Simulation summary

| Crystal | Symmetry | System | Theory | Remark | Result |
|---|---|---|---|---|---|
| Zn₂Ir₄FeHf | P4/mmm, tetragonal | - | r2SCAN meta-GGA | - | imaginary dielectric function ε_2 (interband only) at 3 eV 23; imaginary dielectric function ε_2 (interband only) at 5 eV 11 |
| HfNbCAs | P63mc | - | r2SCAN meta-GGA | - | λ_dip (reflectance) 480 nm; dip reflectivity R_dip 42 % |
| Cr2S3 | P21/m | - | r2SCAN meta-GGA | - | average on-site harmonic force constant for chromium 182 N/m; average on-site harmonic force constant for sulfur 151 N/m |
| orthorhombic PbCaO₃ | - | - | r2SCAN with spin–orbit coupling | The undoped crystal's own electrons and holes change the coefficient by 10 μV/K or more up to 10¹⁸ per cm³ at 900 K, and the second set's often at heavier doping and lower temperature too. Those values hang on the gap, and on giving electrons and holes the same relaxation time. r2SCAN usually makes a gap too narrow. HSE06 gives these bands a gap of 1.70 eV | S_undoped(900 K) -462 μV K⁻¹ |
| Sc8Ga2Ge | C2/m | - | r2SCAN meta-GGA | - | calculated bandgap 0.0 eV |
| Ni₃ZnY₈F₃₂ | C2/m, monoclinic | - | r2SCAN+U | - | ΔH_f -3.9 eV/atom |
| NaBeP | P-6m2 | (11-20) surface, 3.7 Å film | DFT-LDA | - | surface IP 3.4 eV |
| Al₃NiIr₂Ti₃ | P6̄2m, hexagonal | Sn atom occupying an Al lattice site, substitution level 1/9 | optB88-vdW | - | mean density of states in a window of roughly ±0.4 eV centred on E_F 0.460 states/eV per atom |
| DyAsO₄ | I4₁/amd, tetragonal | 600 K | r2SCAN meta-GGA | - | lattice thermal conductivity along the a axis within a single 100 nm grain 3.8 W m-1 K-1; b-axis lattice thermal conductivity of a single 100 nm grain 3.8 W m-1 K-1; intragranular κ_lat along the c axis (grain size 100 nm) 4.7 W m-1 K-1 |
| Pt₈Sc | I4/mmm, tetragonal | - | r2SCAN meta-GGA | - | incompressibility 246 GPa |
| KNa4Cu3Cl12 | Im-3 | - | r2SCAN meta-GGA | - | mean atoms-in-molecules (AIM) basin volume for K 24.5 Å³; mean atoms-in-molecules (AIM) basin volume for Na 8.9 Å³; mean atoms-in-molecules (AIM) basin volume for Cu 13.2 Å³; mean atoms-in-molecules (AIM) basin volume for Cl 31.3 Å³ |
| NbVRh6 | P4/mmm | - | r2SCAN meta-GGA | - | resistivity–mean free path product along the worst axis 11.1 ×10⁻¹⁶ Ω m² |
| Cu₇Pt₁₂Pd₁₂Ir | P4/mmm, tetragonal | (111) surface plane | r2SCAN meta-GGA | on the IrPd6Pt6Cu3 side of (111), O next to Ir, H to Pt | H₂O dissociation barrier starting from the gas-phase molecule at the r2SCAN level 0.05 eV; H₂O dissociation barrier relative to the adsorbed molecule at the r2SCAN level 0.80 eV; DFT-r2SCAN transition-state energy for bond cleavage in H₂O 0.05 eV |
| La₇AsN₅ | Cmcm, orthorhombic | - | r2SCAN meta-GGA | - | number of 4p electrons per arsenic atom in filled states 3.8; E_F-referenced center of mass of the occupied As 4p partial DOS -2.64 eV; number of 2p electrons per nitrogen atom in filled states 3.9; E_F-referenced center of mass of the occupied N 2p partial DOS -2.75 eV |
| wurtzite AlN | P63mc | Ge on Al's site next to Si on Al's site | PBE0 | - | pair binding energy for Ge_Al⁺ + Si_Al⁺ → (Ge_Al–Si_Al)²⁺ (energy cost of separating the pair) -0.58 eV; pair binding energy for Ge_Al⁻ + Si_Al⁺ → (Ge_Al–Si_Al)⁰ (energy cost of separating the pair) 0.80 eV; pair binding energy for Ge_Al⁻ + Si_Al⁻ → (Ge_Al–Si_Al)²⁻ (energy cost of separating the pair) 1.13 eV |
| romarchite (SnO) | - | Ga atom occupying a Sn lattice site adjacent to an interstitial H atom | HSE06 hybrid DFT | - | pair binding energy for p-type limit, E_F = E_v (energy cost of separating the pair) 1.56 eV; pair binding energy for E_F = E_v + E_g/2 (energy cost of separating the pair) 1.95 eV; pair binding energy for n-type limit, E_F = E_c (energy cost of separating the pair) 1.95 eV; pair binding energy for neutral defects (energy cost of separating the pair) 2.34 eV |
| Au₂KCs₃AsP | Pm, monoclinic | biaxial ε_∥ = +1%, (001) plane | HSE06 hybrid DFT | - | calculated bandgap 1.5 eV |
| Ga₉Mg₂La₃ | Immm, orthorhombic | - | r2SCAN meta-GGA | - | incompressibility 67 GPa |
| BaCeCo2O6 | P4/mmm | at 4 GPa | optPBE-vdW | - | mean density of states in a window of roughly ±0.2 eV centred on E_F 0.614 states/eV per atom; DOS spin polarization near E_F -9.28 % |
| Pd₆VNb | P4/mmm, tetragonal | - | r2SCAN meta-GGA | - | niobium 4d density of states at the Fermi energy per eV per niobium atom 0.82; vanadium 3d density of states at the Fermi energy per eV per vanadium atom 0.90; palladium 4d density of states at the Fermi energy per eV per palladium atom 0.12 |
| RuY₂B₆ | Pbam, orthorhombic | - | r2SCAN meta-GGA | metallic, and in good metals electrons carry most of the heat | Pugh's ductility index (B/G) 1.09; longitudinal speed of sound 8.79 km/s; transverse wave speed c_T 5.65 km/s; mean acoustic wave velocity 6.20 km/s; Debye temperature 838 K; amorphous limit of the lattice thermal conductivity 2.3 W m-1 K-1 |
| CdHg6S7 | R3m | - | DFT (PBEsol) | - | c44 13.72 GPa; ν_VRH 0.379; v_L (polycrystal) 3.360 km/s; transverse sound velocity v_t of the polycrystalline aggregate 1.482 km/s; Θ_D (elastic) 169.7 K |
| X1-Y₂SiO₅ | - | N atom occupying an O lattice site, atomic position 4e: 0.29, 0.07, 0.34 | r2SCAN with HSE06 band edges | - | E(3+/2+) - E_VBM 1.22 eV; E_CBM - E(3+/2+) 5.30 eV; E(0/-) - E_VBM 2.21 eV; E_CBM - E(0/-) 4.31 eV |
| amorphous Al78La12Sr10 oxide | - | - | r2SCAN+rVV10 | a learned potential made the glass; this method failed its lab check; its conductivities tend to be low | Allen-Feldman thermal conductivity at 600 K 1.25 W m-1 K-1 |
| ZnSbN | Cm, monoclinic | - | r2SCAN+rVV10 | - | real relative permittivity (n² − k²) at 633 nm 3.0; ε_2 at 633 nm 2.3 |
| spinel Fe₂CdO₄ | Fd3̄m, cubic | - | r2SCAN+U | - | magnitude of the O quadrupole coupling constant 0.478 MHz; highest ν_NQR(O) 0.137 MHz |
| Bi₂Cd₄O | I4/mmm, tetragonal | - | HSE06 hybrid DFT | - | softest optical mode frequency at q = 0 (negative if unstable) -41.22 cm^-1 |
| Ni₃Fe₂Mn | P4/nmm, tetragonal | (101) surface plane, 9.9 Å slab | HSE06 hybrid DFT | - | vacuum work function 4.1 eV |
| Ga₂AsSe₄ | P4/nnc, tetragonal | - | r2SCAN+rVV10 | - | conduction-band density-of-states effective mass 1.3 mₑ; effective density of states for electrons at T = 300 K 3.6e+19 cm^-3; energy difference between the first and second conduction bands 0.00 eV; hole mass 0.91 mₑ; density-of-states mass m_d* for holes 2.0 mₑ; effective DOS N_v (T = 300 K) 7.2e+19 cm^-3 |
| NpCu₂K₂S₄ | C2/m, monoclinic | - | r2SCAN meta-GGA | - | Cu local moment -0.05 μB; Np local moment 3.00 μB |
| GaCu₃Ca₂Ge₄ | P4̄m2, tetragonal | - | r2SCAN meta-GGA | - | DOS(E_F) 0.22 per eV per atom |
| Ni₄ZnO₈ | R3̄m, rhombohedral | - | HSE06 hybrid DFT | - | atomic volume 11 A^3/atom |